[r2SCAN+U+rVV10] RbLiFe2Cl8 (#12): average atomic basin volume of rubidium from Bader analysis = 29.0 Å³, average atomic basin volume of lithium from Bader analysis = 3.7 Å³, average atomic basin volume of iron from Bader analysis = 11.2 Å³, average atomic basin volume of chlorine from Bader analysis = 32.5 Å³
[r2SCAN] V3Al (#123): average atomic basin volume of vanadium from Bader analysis = 14.0 Å³, average atomic basin volume of aluminum from Bader analysis = 14.9 Å³